Computed values

At the r2SCAN with HSE06 band edges level, F replacing O in CaTiTeO₆ (space group P312, trigonal) (in the growth that favours it most) shows a ΔEf(q = +1) with the Fermi energy at the VBM of -1.82 eV and a ΔEf(q = -1) with the Fermi energy at the VBM of 4.95 eV.